First-principles data

- Rb₂MnTe₂(110) slab (space group Ibam, No. 72), Rb-terminated, with Te beneath, from the bulk band edges: HSE06 hybrid DFT surface electron affinity χ 0.37 eV
- CaTiF₆(010) slab (space group C2/m, No. 12), 11.6 Å film: DFT-LDA surface electron affinity χ 5.05 eV
- Hf₃SnO₈(001) slab (space group P2, No. 3), terminated by 2 O, with 2 Hf beneath, from the bulk band edges: HSE06 hybrid DFT surface electron affinity χ 2.78 eV
- Sr₂Ru₃O₈(100) slab (space group C2/m, No. 12), Sr-terminated, with 4 O beneath, from the bulk band edges: r2SCAN meta-GGA (remark: The ionisation energy lies outside the usual range, so it may be wrong) surface electron affinity χ 1.28 eV
- BiSe₂(203̄) slab (space group C2/m, No. 12), Se-terminated, with Se and Se beneath, from the bulk band edges: HSE06 hybrid DFT surface electron affinity χ 4.78 eV
- BaNb₂O₆(001) slab (space group Pmma, No. 51), terminated by 2 O, with Nb₂O₂ beneath, from the bulk band edges: r2SCAN meta-GGA surface electron affinity χ 4.41 eV
- Pb₃SnSe₄(100) slab (space group I4/mmm, No. 139), 9.1 Å film: BEEF-vdW surface electron affinity χ 3.90 eV
- Hg₃Zn₂Te₅(100) slab (space group Imm2, No. 44), 4.5 Å film: r2SCAN+D4 surface electron affinity χ 3.45 eV